Simulation summary

With r2SCAN with spin–orbit coupling, we obtain for Ag2GeMgSe4 [I-4, #82] (remark: The undoped crystal's own electrons and holes change the coefficient by 10 μV/K or more up to 10¹⁸ per cm³ at 900 K, and the second set's often at heavier doping and lower temperature too. Those values hang on the gap, and on giving electrons and holes the same relaxation time. r2SCAN usually makes a gap too narrow. HSE06 gives these bands a gap of 1.54 eV) an intrinsic carrier concentration at 600 K of 2e+15 per cm³ and an intrinsic carrier concentration at 900 K of 1.1e+17 per cm³. With HSE06 with spin–orbit coupling, we obtain for As2CaCu4 [R-3m, #166] an intrinsic carrier concentration at 300 K of 1e+21 per cm³, an intrinsic carrier concentration at 600 K of 1e+21 per cm³ and an intrinsic carrier concentration at 900 K of 1e+21 per cm³. With HSE06 with spin–orbit coupling, we obtain for Cu3NbSeTe3 [R3m, #160] an intrinsic carrier concentration at 900 K of 1.9e+16 per cm³. Calculations on As2BaPd [Cmcm, #63] with r2SCAN with spin–orbit coupling (remark: The undoped crystal's own electrons and holes change the coefficient by 10 μV/K or more up to 10²¹ per cm³ at 300 K, up to 10²¹ at 600 K and up to 10²¹ at 900 K, and the second set's often at heavier doping and lower temperature too. Those values, of which some even have their sign reversed, hang on the overlap, and on giving electrons and holes the same relaxation time. r2SCAN can close a real gap) yield an intrinsic carrier concentration at 300 K of 2.2e+21 per cm³, an intrinsic carrier concentration at 600 K of 2.2e+21 per cm³ and an intrinsic carrier concentration at 900 K of 2.3e+21 per cm³.